Simulation summary

| Compound | Symmetry | Case | Theory | Surface electron affinity (EA) [eV] |
|---|---|---|---|---|
| ordered Cd₀.₇₅Zn₀.₂₅S₀.₇₅Te₀.₂₅ | Cm | (010) surface plane, thickness t = 10.3 Å | r²SCAN | 3.92 |
| lanthanum niobium oxide La₃NbO₇ | C222₁ | (011) surface plane, terminated by O over O and O, from the bulk band edges | r²SCAN | 2.50 |
| Ag2Ga2Te3Se | C2 | (11-1) surface, ending in AgTe over GaTe, from the bulk band edges | r2SCAN+rVV10 | 4.41 |
| InGa4As4Sb | Imm2 | (100) surface, 8.3 Å film | mTASK | 3.34 |